Simulation summary

GGA-PBEsol predicts that Ba3Y (Cmmm) has a unit-cell volume of 380.3 Å³ and a number of formula units Z of 2.
RPBE gives TiTaNbC3 (I4mm) a unit cell volume of 132.9 Å³, a number of atoms in the cell of 12 and a volume per atom of 11.08 Å³.